Calculated properties

r²SCAN run on BaMg9Ga3 in C2/m, No. 12 finished: bulk modulus = 41 GPa
r²SCAN run on MgZrZn3 in Cmcm, No. 63 finished: elastic constant (C44) = 58.0 GPa, elastic constant (C55) = 56.2 GPa, elastic constant (C66) = 35.3 GPa
r²SCAN run on Pu2O5 in C2/c finished: net spin moment (with spin-orbit coupling) = 5.72 μB per formula unit
r²SCAN run on YIr2O6 in P-31m finished: largest spin moment within a sphere = 0.63 μB
r²SCAN+rVV10 run on film of hexagonal CdS(11-20) on tetragonal ZnCN2(110) finished: work of separation = 0.55 J/m², shortest distance across = 2.32 Å, interface dipole = -0.05 eV
r²SCAN shifted to the HSE06 gap run on Ca3CoN3 in P63/m finished: refractive index at long wavelengths = 2.52, electronic permittivity = 6.34, refractive index at 589 nm = 3.22, birefringence at long wavelengths = 0.420, birefringence at 589 nm = 1.125, onset of direct absorption at 1 per μm = 2.12 eV
r²SCAN+rVV10 run on Ca6PdBi2 in P-62m, No. 189 finished: nearest neighbours (Ca–Pd) = 3.05 Å, nearest neighbours (Ca–Bi) = 3.25 Å
GGA-PBEsol run on CrHfAs2 in P-3m1 finished: elastic Debye temperature = 358.7 K
r²SCAN+rVV10 run on C12H10Cd2N16 in P-1, No. 2 finished: elastic constant (C24) = -3.1 GPa, elastic constant (C25) = -1.0 GPa, elastic constant (C26) = 0.8 GPa, elastic constant (C34) = 1.6 GPa, elastic constant (C35) = -5.3 GPa, elastic constant (C36) = 0.6 GPa
r²SCAN run on Ti6CuZn5 in Cmmm finished: field gradient Vzz (Cu) = -1.70 ×10²¹ V/m², field gradient's asymmetry (Cu) = 0.06, quadrupole coupling size (Cu) = 9.05 MHz, highest NQR line (Cu) = 4.53 MHz
HSE run on BN in F-43m, No. 216, C-for-B substitution complexed with a B-site vacancy finished: binding energy (positive if they attract) (C_B(+1) + v_B(0) → C_B–v_B(+1)) = 0.19 eV, binding energy (positive if they attract) (C_B(+1) + v_B(-1) → C_B–v_B(0)) = 1.30 eV, binding energy (positive if they attract) (C_B(+1) + v_B(-2) → C_B–v_B(-1)) = 1.87 eV
r²SCAN+rVV10 run on CuPt-type InGaAs2 finished: gap slope with pressure = 69.4 meV/GPa, computed gap slope with log volume = -4.53 eV, computed least direct gap slope with log volume = -4.53 eV, hydrostatic bulk modulus = 65.2 GPa; vs expt.: Ga0.5In0.5As (alloy, F-43m): pressure slope of the gap = 109.5 meV/GPa
r²SCAN run on amorphous Ni52Hf35Al13 (at.%) (remark: a learned potential made the glass; some cells are partly ordered; this method failed its lab check) finished: total thermal conductivity at 300 K = 4.63 W/(m K), electronic thermal conductivity at 300 K = 4.19 W/(m K), vibrational thermal conductivity at 300 K = 0.44 W/(m K)
r²SCAN run on Ba2CaAl in P4/mmm, No. 123 finished: computed band gap = 0.0 eV
r²SCAN+rVV10 run on AgBi2Te4 in R-3m, No. 166 finished: volume = 34 Å³/atom
PET-OMat-S (machine-learned potential) run on U2NiHgSn2 in P-6m2, No. 187 (remark: without LO-TO splitting) finished: highest zone-center phonon frequency = 148 cm-1
r²SCAN run on ErPtZn in Pnma, (210) surface, ending in Pt over Er finished: outer atoms move out from slab middle (Pt) = -0.19 Å
r²SCAN+rVV10 run on film of orthorhombic BeSiN2(010) on tetragonal HgCdTe2(100) [zincblende (110)] finished: work of separation = 0.427 J/m², shortest distance across = 2.27 Å, interface dipole = 0.519 eV
r²SCAN+U run on Ca(VxSc1−x)2O4 (x = 0.25) in P2_1/c, No. 14, configurationally random alloy finished: mixing energy = 8.2 meV/atom, interaction parameter = 0.154 eV per shared site, density = 4.08 g/cm³, volume above Vegard's law = 0.1 %
BLYP+D3 run on Lu2Si2S7 in C2/m, No. 12 finished: volume = 24 Å³/atom
r²SCAN run on KYb(SO4)2 in P-1, No. 2 finished: energy above hull = 0.0 meV/atom, cohesive energy = 4.78 eV/atom, density = 4.29 g/cm³, formation energy with spin-orbit coupling = -2.166 eV/atom
r²SCAN+U run on Mg2MnF6 in P-31m finished: mean electron effective mass = 0.56 m_e
r²SCAN run on Sr3Ga3TaSi2O14 in P321 finished: lattice thermal conductivity along a at 300 K by the Boltzmann equation in r2SCAN = 1.41 W/(m K), lattice thermal conductivity along b at 300 K by the Boltzmann equation in r2SCAN = 1.41 W/(m K), lattice thermal conductivity along c at 300 K by the Boltzmann equation in r2SCAN = 2.31 W/(m K), free path beyond which half of the heat is carried at 300 K by the Boltzmann equation in r2SCAN = 11.3 nm, mean lattice thermal conductivity with one isotope of each element at 300 K by the Boltzmann equation in r2SCAN = 1.72 W/(m K), share of the heat-carrying phonons' scattering that is by four-phonon collisions at 300 K by the Boltzmann equation in r2SCAN = 15.0 %
HSE run on alpha-Al2O3 in R-3c, Ca on Al's site next to Ca on Al's site (remark: shallow levels aren't counted) finished: lowest stable charge = -2 e
rVV10 run on BaSeSO6 in R3, No. 146, +1.6% (0001) biaxial strain finished: energy relative to the unstrained cell = 1.271 meV/atom, mean in-plane stress, positive in tension = 0.556 GPa
GGA-PBEsol run on Rb2TlAsO4 in Imm2 finished: mean electron effective mass = 0.73 m_e
GGA-PBEsol run on SnSiGe2 in P-4m2, No. 115 finished: bulk modulus = 64 GPa
r²SCAN with HSE06 band edges run on Mo3Tc electrode on HfO2 (remark: a learned potential made the glass; doubtful) finished: hole barrier = 3.98 eV
r²SCAN+rVV10 run on film of hexagonal MgB2(0001) on antifluorite Na2O(111), fit 2 finished: shortest distance across = 2.66 Å
HSE run on α-Si3N4 in P31c, No. 159, Zn in an interstitial position finished: zero phonon line (electron capture at charge +2) = 3.42 eV, relaxation energy (electron capture at charge +2) = 1.05 eV, mean phonon energy (electron capture at charge +2) = 65 meV, lower bound on the Huang Rhys factor (electron capture at charge +2) = 16.1, classical barrier to nonradiative capture (electron capture at charge +2) = 1.33 eV, emission peak if radiative (electron capture at charge +2) = 2.37 eV
r²SCAN+rVV10 run on Fm-3m Li2S(111) on I4/mmm Ca4P2O(101) finished: work of separation = 0.661 J/m², shortest distance across = 2.43 Å, interface dipole = -0.386 eV
r²SCAN+rVV10 run on Ti2Te3 in P-31c finished: site moments (Te) = -0.04 μB